Computed values

CsFeInCl6 (C2) by r2SCAN+U+rVV10 -> on-site magnetic moment m_Fe 3.62 μ_B
Ga2S3 (Cm) by r2SCAN+rVV10 -> effective mass of holes in the b direction 0.44 m_e, hole eff. mass (27° from ab-plane normal) 6.0 m_e
Sr2Cu15Ga2 (R-3m) by r2SCAN -> calculated band gap E_g 0.00 eV
Mg2AgZnGa (P21/m) by r2SCAN -> Zn–Ga nearest-neighbor distance 2.53 angstrom, Ag–Ga nearest-neighbor distance 2.69 angstrom, Mg–Zn nearest-neighbor distance 2.73 angstrom
Ba4Ti3O10 (Fmm2), V_Ti center, 8c site (0, 0.14, 0.49), most favorable growth conditions for this defect by r2SCAN with HSE06 band edges (remark: further charges may be stable) -> formation energy (charge -4, Fermi level at VBM) 9.87 eV
cubic SrTl(100) deposited on fcc Cu(100) by r2SCAN+rVV10 -> separation work 2.04 J/m², shortest distance across the interface 2.54 angstrom, interfacial contact potential -0.586 eV
La5Ir3Ga2 (I213) by r2SCAN -> unscreened Drude plasma frequency ħω_p 1.82 eV, lowest plasmon energy 12.25 eV, absorptance averaged over the solar spectrum in the opaque limit 48 %, luminous transmittance of a 10 nm thick film 25 %, average imaginary part of the interband relative permittivity (800–2500 nm) 30
Ba2LaS3 (P-3m1) by HSE06 -> DOS within ~0.2 eV of E_F 0.270 states/eV per atom, isotropic shear modulus μ (Hill approximation) 32.36 GPa, E_Hill 81.44 GPa, elastic stiffness constant C11 95.62 GPa, elastic stiffness constant C12 30.47 GPa, elastic stiffness constant C13 40.58 GPa
Zr3Al3C5 (P63/mmc), dilute V impurity by r2SCAN (remark: it replaces Al) -> E_sol at the solubility limit 1.16 eV, solute-induced volume change 0.6 Å³ per solute atom
Mn2Fe (C2/c) by r2SCAN (remark: metallic, and in good metals electrons carry most of the heat) -> bulk modulus divided by modulus of rigidity 1.32, compressional wave velocity 4.95 km s⁻¹, transverse sound velocity 3.04 km s⁻¹, mean sound speed 3.36 km s⁻¹, Debye temperature θ_D 426 K, minimum lattice contribution to the thermal conductivity 1.1 W/mK
Rb2KZrOF5 (I4mm) by r2SCAN shifted to the HSE06 gap -> direct absorption onset at α = 1 μm⁻¹ 6.51 eV, calculated absorption onset relative to the band gap 0.19 eV, direct absorption onset at α = 10 μm⁻¹ 7.69 eV, direct-transition absorption coefficient α(589 nm) 0.00 per μm, ideal PCE at 0.5 μm absorber thickness (direct transitions only) 0.0 %
CaYRh4Sn2 (P-6m2) by r2SCAN -> average net Bader charge per Ca atom 1.39 e, average net Bader charge per Y atom 1.74 e, average net Bader charge per Rh atom -0.94 e, average net Bader charge per Sn atom 0.31 e
LuCrPoO6 (P-31c) by r2SCAN -> ΔE_hull 130 meV atom⁻¹, cohesive energy (E_coh) 5.10 eV atom⁻¹, ρ 7.85 g cm⁻³, formation energy per atom including spin-orbit coupling -2.014 eV atom⁻¹
Ba6PtAgAu2 (R3) by r2SCAN -> N(E_F) with SOC 0.65 per eV per atom
MoTeSe (R3m) by r2SCAN+rVV10 -> calculated band gap E_g 0.83 eV
ordered Hf0.25Zr0.75Cu (Cm) by r2SCAN -> Fermi-level density of states 0.86 per eV per atom
ordered CdSe0.375Te0.625 (P3m1) by PBEsol -> calculated band gap E_g 0.23 eV
SrZrZn4 (P6/mmm) by r2SCAN -> reflectance trough wavelength 660 nm, reflectance at the dip minimum 48 %
VIr3 (P63/mmc) by r2SCAN -> wavenumber of the lowest-lying optical phonon at the Brillouin zone centre (negative if imaginary) 85.11 cm^-1
Hf6Zn5CoN2 (Ima2), pair in the middle configuration by r2SCAN+SOC (remark: doubtful: the average over energy may be far from the value at the Fermi level itself, and can even change the other way) -> DOS within ~0.4 eV of E_F 0.526 states/eV per atom
Ba3AuAl4 (Pmmn) by r2SCAN -> ε″ (interband, 0.5 eV) 30, ε″ (interband, 0.75 eV) 25, ε″ (interband, 1 eV) 26, ε″ (interband, 1.25 eV) 25, ε″ (interband, 1.5 eV) 20, ε″ (interband, 2 eV) 17
CaPbSn2Te4 (P2/m) by HSE06 -> volume 33.1 Å³/atom
SrCaCd2Sn2 (P3m1), on the lattice of SrCaZn2Sn2 by PET-OMAD-S (machine-learned potential) (remark: without LO-TO splitting) -> highest optical phonon frequency at Γ 201 cm^-1
Ca2Ni2Rh (Immm) by r2SCAN -> plasma frequency along the a axis 4.3 eV, b-axis plasma energy 3.9 eV, c-axis plasma frequency 1.6 eV